1. Au3Hg2In3Se8 (P-4): PET-OMat-S (machine-learned potential) volume of the unit cell (16 atoms) 466.6 Å³
2. monazite-type lead(II) chromate: PBEsol unit cell volume (Z = 4) 348.0 Å³
3. InSeBr (P21/c): r²SCAN+rVV10 volume of the conventional unit cell 341.9 Å³, number of formula units Z 4
4. ordered Hf0.25Zr0.75O2 (I-42m): PBEsol cell volume V (24 atoms) 264.5 Å³
5. PbBe2ZnSe4 (Pm): r2SCAN volume of the conventional unit cell 182.0 Å³, number of formula units Z 1, volume per atom 22.75 Å³
6. Mg2CdO3 (P-3m1): r2SCAN unit cell volume (Z = 1) 63.27 Å³
7. Pt3BrCl5 (P1): r²SCAN+rVV10 unit-cell volume (Z = 1) 209.1 Å³
8. GeSiTe3 (P-31m): r2SCAN unit cell volume 301.7 Å³, number of atoms in the cell 10